[r2SCAN meta-GGA] Fr2K2BrCl3 [Pm]: mean electronic relative permittivity = 2.420, long-wavelength refractive index (mean over directions) = 1.556
[DFT (PBEsol)] K2AsBr5 [C2], on the lattice of K2SbBr5: mean electronic relative permittivity = 3.034, long-wavelength refractive index (mean over directions) = 1.742
[DFT (PBEsol)] Ag2GaAlO4 [Pnnm] (remark: doubtful): mean electronic relative permittivity = 6.164, mean lattice thermal conductivity at 300 K = 21.24 W/(m K), mean lattice thermal conductivity at 300 K with a single isotope of each element = 21.56 W/(m K), long-wavelength refractive index (mean over directions) = 2.483
[r2SCAN meta-GGA] Sr4SbTe2Cl [I4/mmm], ε_biax = -2.4% in the (100) plane (remark: doubtful): mean electronic relative permittivity = 5.741, long-wavelength refractive index (mean over directions) = 2.396
[DFT (PBEsol)] Rb2KAu3Bi2 [R-3m], P = 3 GPa (remark: doubtful): mean electronic relative permittivity = 15.05, long-wavelength refractive index (mean over directions) = 3.880
[DFT (PBEsol)] CsRbNa2Cd2O4 [Cm] (remark: doubtful): mean electronic relative permittivity = 4.132, long-wavelength refractive index (mean over directions) = 2.033
[DFT (PBEsol)] AsTeS [C2/m] (remark: doubtful): mean electronic relative permittivity = 19.63, long-wavelength refractive index (mean over directions) = 4.430
[SOGGA] Ba2O8I3Br [C2] (remark: doubtful): mean electronic relative permittivity = 4.152, long-wavelength refractive index (mean over directions) = 2.038
[DFT-LDA] GeN [Pnnm] (remark: doubtful): mean electronic relative permittivity = 6.656, long-wavelength refractive index (mean over directions) = 2.580
[DFT (PBEsol)] Mg5ZnTe6 [P31m]: mean electronic relative permittivity = 6.016, long-wavelength refractive index (mean over directions) = 2.453, birefringence (extraordinary less ordinary index) = 0.025
[DFT (PBEsol)] SrZnSb [C2/m] (remark: doubtful): mean electronic relative permittivity = 15.91, long-wavelength refractive index (mean over directions) = 3.989
[r2SCAN meta-GGA] FrAgCu2Se2 [C2/m]: mean electronic relative permittivity = 4.764, long-wavelength refractive index (mean over directions) = 2.183